{"compound": "Cs₂ThO₃", "space_group": "C2/m, monoclinic", "method": "DFT (r2SCAN)", "effective mass of holes in a direction inclined at 4° to [10−1] [m_e]": 1.8, "m*_h,b [m_e]": 3.2, "effective mass of holes in a direction inclined at 2° to [101] [m_e]": 3.8}
{"compound": "HfRuSn", "space_group": "F-43m, cubic", "method": "hybrid DFT (HSE06)", "minimum optical phonon frequency ω_min at the Γ point (imaginary modes negative) [1/cm]": 130.9}
{"compound": "Ca2MnSbO6", "space_group": "P-1", "method": "r2SCAN+U", "average Bader volume per Ca atom [Å^3]": 11.4, "average Bader volume per Mn atom [Å^3]": 7.9, "average Bader volume per Sb atom [Å^3]": 8.8, "average Bader volume per O atom [Å^3]": 13.0}
{"compound": "ferroelectric orthorhombic HfO₂(110)/VFeSb(110) junction", "method": "r2SCAN+rVV10 with HSE06 band edges", "VBO (HfO₂ − VFeSb) [eV]": -3.40, "CBO (HfO₂ − VFeSb) [eV]": 1.20}
{"compound": "BiSbTe", "space_group": "Pnma, orthorhombic", "method": "r2SCAN+rVV10", "electric field gradient (EFG) V_zz at bismuth nuclei [×10²¹ V/m²]": -60.4, "electric field gradient asymmetry η at the bismuth nucleus": 0.01, "magnitude of the Bi quadrupole coupling constant [MHz]": 616, "highest Bi NQR frequency [MHz]": 103, "electric field gradient (EFG) V_zz at antimony nuclei [×10²¹ V/m²]": -12.5, "electric field gradient asymmetry η at the antimony nucleus": 0.10}
{"compound": "film of Cd(0001) on ZrMo₂(111)", "method": "r2SCAN+rVV10", "separation work [J/m²]": 3.41, "closest atomic contact across the interface [Å]": 2.95, "Φ(Cd) − Φ(ZrMo₂) [eV]": -0.59}
{"compound": "Ba4Zn4N", "space_group": "I4/mmm", "system": "neutral N vacancy, 36-atom cell, from the pure elements", "method": "r2SCAN+D4+SOC", "formation enthalpy [eV]": 1.4}
{"compound": "La₀.₂₀₈Lu₁.₇₉₂O₃", "space_group": "Ia-3, cubic", "system": "randomly mixed alloy", "method": "hybrid DFT (HSE06)", "theoretical band gap with SOC [eV]": 5.03, "theoretical band-gap bowing [eV]": 1.12, "bowing parameter b (with SOC) [eV]": 1.05}
{"compound": "Fe₂Se₃", "space_group": "C2/m, monoclinic", "method": "DFT (r2SCAN)", "elastic modulus c44 [GPa]": 29.7, "elastic modulus c55 [GPa]": 29.2, "elastic modulus c66 [GPa]": 22.9, "elastic modulus c15 [GPa]": 3.6, "elastic modulus c25 [GPa]": -4.9, "elastic modulus c35 [GPa]": 2.3}
{"compound": "Ga2O2NCl5", "space_group": "P-1", "system": "(110) surface", "method": "r2SCAN+rVV10", "surface energy γ [J/m²]": 0.1}
{"compound": "MnCoSi", "space_group": "P-62m", "method": "DFT (r2SCAN)", "J_s [T]": 1.39, "spin polarisation P(E_F) [%]": -70}
{"compound": "HfPbO₄", "space_group": "Pmmm, orthorhombic", "method": "DFT (LDA)", "formation energy per atom [eV per atom]": -2.6}
{"compound": "L12 TiAl3", "space_group": "Pm-3m", "system": "(221) surface", "method": "DFT (r2SCAN)", "E_vac − E_F [eV]": 4.2}
{"compound": "Sr₂Au₃Si", "space_group": "Pmm2, orthorhombic", "method": "LAK", "remark": "doubtful: it includes the strain energy of another functional's geometry", "formation energy per atom [eV per atom]": -0.7}
{"compound": "Dy₂Tl", "space_group": "Pmmn, orthorhombic", "method": "DFT (r2SCAN)", "remark": "4f moments left out; the magnetic order is undecided", "net spin moment [μB/atom]": 0.3}
{"compound": "IrTeSe2", "space_group": "P1", "method": "DFT (r2SCAN)", "optical absorption per unit volume of a small spherical particle in water between 400 and 700 nm [μm²/μm³]": 9.8, "optical absorption per unit volume of a small spherical particle in water between 700 and 1350 nm [μm²/μm³]": 2.0}
{"compound": "BaO", "space_group": "Pm-3n", "method": "r2SCAN with spin–orbit coupling", "spin splitting ΔE_VB [meV]": 0.00, "valence-band spin-splitting strength α_v [eV Å]": 0.00, "conduction-band spin splitting [meV]": 0.00, "spin-splitting coefficient α_CB [eV Å]": 0.00}
{"compound": "SrAu₂S₂", "space_group": "I4₁/amd, tetragonal", "system": "antisite gold on the strontium sublattice (AuSr)", "method": "r2SCAN+rVV10 with HSE06 band edges", "no-phonon line energy for electron trapping by the defect in charge state +1 [eV]": 1.48, "lattice reorganization energy λ (e⁻ capture, initial q = +1) [eV]": 0.78, "emission peak energy for radiative electron capture in charge state +1 [eV]": 0.70, "luminescence band width at 300 K for capture of an electron by the defect with charge +1 [eV]": 0.48}
{"compound": "CaAl2O4", "space_group": "P21", "method": "DFT (r2SCAN)", "elastic modulus c11 [GPa]": 181, "elastic modulus c12 [GPa]": 72.8, "elastic modulus c13 [GPa]": 60.9, "elastic modulus c22 [GPa]": 152, "elastic modulus c23 [GPa]": 34.4, "elastic modulus c33 [GPa]": 128}
{"compound": "LaY₂ScS₆", "space_group": "R3, rhombohedral", "method": "r2SCAN+rVV10 shifted to the HSE06 gap", "RI (long-wavelength limit)": 2.40, "high-frequency relative permittivity": 5.77, "RI at 589 nm": 2.55, "static electronic birefringence": 0.033, "birefringence Δn at 589 nm": 0.035, "constringence": 12}
{"compound": "HfZr₂", "space_group": "Cmcm, orthorhombic", "method": "DFT (r2SCAN)", "elastic modulus c44 [GPa]": 40.7, "elastic modulus c55 [GPa]": 42.6, "elastic modulus c66 [GPa]": 47.4}
{"compound": "amorphous Nb₀.₆P₀.₄O₂.₅–GaN interface", "method": "r2SCAN with hybrid band edges", "remark": "a learned potential made the glass; this method failed a lab check: barrier for electrons", "ΔE_c (Nb₀.₆P₀.₄O₂.₅ relative to GaN) [eV]": 1.21}
{"compound": "Ge(110)/Mg₂GeO₄(110) junction", "method": "r2SCAN+rVV10 with HSE06 band edges", "VBO (Ge − Mg₂GeO₄) [eV]": 3.47, "CBO (Ge − Mg₂GeO₄) [eV]": -1.11}
{"compound": "V₃TeCl₇", "space_group": "P3m1, trigonal", "method": "r2SCAN+U+rVV10", "net spin moment [μB/atom]": 0.0}